Simulation summary

[PBEsol+DMFT] hexagonal VPt₃(0001) surface in P6₃/mmc, t_film = 8.9 Å: electronic heat capacity coefficient γ = 15.904 mJ/(mol K²)
[r2SCAN+rVV10] Ba4SbOTe in Cmcm: energy above hull = 66 meV/atom, cohesive energy = 4.30 eV/atom, states at Fermi level = 0.69 per eV per atom, unenhanced Sommerfeld coefficient = 11.41 mJ/(mol K²), density = 5.43 g/cm³, formation energy with spin-orbit coupling = -1.862 eV/atom
[DFT-r2SCAN] tetragonal SrPd₉Ge₂ in I4₁/amd: energy above hull = 4 meV/atom, cohesive energy = 4.34 eV/atom, states at Fermi level = 0.38 per eV per atom, unenhanced Sommerfeld coefficient = 10.8 mJ/(mol K²), density = 9.85 g/cm³
[PBEsol+DMFT] Au3Rh in Pm-3m: electronic heat capacity coefficient γ = 9.512 mJ/(mol K²)
[DFT-r2SCAN] amorphous Zr–Nb–B (67 at.% Zr, 11 at.% Nb and 22 at.% B) (remark: a learned potential made the glass): vibrational entropy at 300 K = 3.82 k_B per atom, zero-point energy = 39.4 meV/atom
[a learned potential, harmonic, on a structure that the potential relaxed and DFT didn't] monoclinic Cs(H₂S)(SeH) in Cm: ratio of the lowest phonon gap's upper edge to its lower (1 if there is no gap) by a learned potential = 1.22, zero-point energy by a learned potential = 113.7 meV per atom, vibrational entropy at 298 K by a learned potential = 192.0 J/(mol K)
[DFT-r2SCAN] hexagonal Zr₅Ir₃ in P6₃/mcm: isochoric heat capacity (50 K) = 79.2 J/(mol K), isochoric heat capacity (100 K) = 148.0 J/(mol K), isochoric heat capacity (200 K) = 184.0 J/(mol K), isochoric heat capacity (298 K) = 192.0 J/(mol K), isochoric heat capacity (600 K) = 197.6 J/(mol K), isochoric heat capacity (1000 K) = 199.2 J/(mol K)
[DFT-r2SCAN] cubic ZrFe₄Pt in F-43m: energy above hull = 116 meV/atom, cohesive energy = 5.29 eV/atom, states at Fermi level = 0.93 per eV per atom, unenhanced Sommerfeld coefficient = 13.20 mJ/(mol K²), density = 10.22 g/cm³, formation energy with spin-orbit coupling = -0.284 eV/atom
[r2SCAN+rVV10] orthorhombic K₄Cu₂SbAs in Amm2: isochoric heat capacity (50 K) = 100.0 J/(mol K), isochoric heat capacity (100 K) = 158.4 J/(mol K), isochoric heat capacity (200 K) = 187.2 J/(mol K), isochoric heat capacity (298 K) = 193.6 J/(mol K), isochoric heat capacity (600 K) = 198.4 J/(mol K), isochoric heat capacity (1000 K) = 199.2 J/(mol K)
[harmonic phonons (r2SCAN+U, with PBEsol+U's Born charges)] rhombohedral Cu₆MoO₈ in R-3: ratio of the lowest phonon gap's upper edge to its lower (1 if there is no gap) by r2SCAN+U = 1, zero-point energy by r2SCAN+U = 66.2 meV per atom, vibrational entropy at 298 K by r2SCAN+U = 276 J/(mol K), harmonic heat capacity at 298 K by r2SCAN+U = 286 J/(mol K)
[DFT-r2SCAN] tetragonal TiV₂Re₃ in P4/mmm: energy above hull = 0.0 meV/atom, cohesive energy = 6.57 eV/atom, states at Fermi level = 0.48 per eV per atom, unenhanced Sommerfeld coefficient = 6.72 mJ/(mol K²), density = 13.83 g/cm³, formation energy with spin-orbit coupling = -0.440 eV/atom
[r2SCAN+rVV10] orthorhombic lithium zinc iodide (Li2ZnI4) in Pnma: vibrational entropy (50 K) = 65.1 J/(mol K), vibrational entropy (100 K) = 142.1 J/(mol K), vibrational entropy (200 K) = 246.4 J/(mol K), vibrational entropy (298 K) = 312.9 J/(mol K), vibrational entropy (600 K) = 432.6 J/(mol K), vibrational entropy (1000 K) = 521.5 J/(mol K)